monoclinic NbMgEuSrO6 (Cm, No. 8) by r2SCAN meta-GGA → unit cell volume (20 atoms) 248.0 Å³
cubic SnTl2I6 (Fm-3m, No. 225) by DFT (PBEsol) → unit cell volume 1379 Å³, number of formula units Z 4
tetragonal CeCaP2 (I4_1/amd, No. 141) by r2SCAN meta-GGA → unit cell volume (16 atoms) 393.4 Å³, volume per atom 24.59 Å³
bixbyite indium oxide (Ia-3, No. 206) by DFT (PBEsol) → unit cell volume (Z = 16) 1049 Å³